W3As2O12 in P31m by DFT-PBE -> magnetic moment per formula unit 0.00 μB
CoH2O4V in P2_1 by r2SCAN+rVV10 -> total magnetic moment per formula unit 0.00 μB
BrI3Nb in C2 by r2SCAN+rVV10 -> net magnetic moment 0.00 μB/formula unit
Na3S3Sb in R3m by DFT (r2SCAN) -> magnetic moment 0.00 μB per formula unit
F4FeMg in Cmmm by DFT-PBE (remark: other calculations of this phase find no net moment) -> magnetic moment 4.00 μB per formula unit
CoPdB in Ima2 by DFT-PBEsol (remark: another spin order may be lower) -> total magnetic moment per formula unit 0.64 μB
GeIn2Se in I-42d by r2SCAN+rVV10 -> total spin moment per formula unit 0.00 μB
GaRu3 in P6_3/mmc by DFT (r2SCAN) -> magnetic moment per formula unit 2.35 μB
Cl3CoFeI in P1 by DFT (r2SCAN) (remark: another spin order may be lower) -> magnetic moment 7.00 μB/formula unit
LaCrCl2F4 in I4/mmm by PBEsol+SOC (remark: another spin order may be lower) -> total magnetization 3.00 μB per formula unit
cubic perovskite CsCdF3 in Pm-3m by hybrid DFT (HSE06) -> total magnetic moment 0.00 μB per formula unit
InS in C2/c by DFT (r2SCAN) -> total magnetic moment 0.00 μB per formula unit
LaCoSnN in P4/nmm by N12 -> magnetic moment per formula unit 0.00 μB
EuTl in Pm-3m by DFT (r2SCAN) -> total magnetic moment 0.00 μB/formula unit
Sc3AlO6 in R-3 by r2SCAN+rVV10 -> total magnetic moment per formula unit 0.00 μB
Bi5K6Zn in Pmmn by r2SCAN+rVV10 -> total spin moment 0.00 μB/formula unit